Calculated properties

DFT-r2SCAN run on Mo₂O₅ (I4̄) finished: ΔE_f = -2.08 eV/atom
PET-MAD-S 1.6 (machine-learned potential) run on Rh₅Ge (C2/m) finished: ΔE_f = -0.12 eV/atom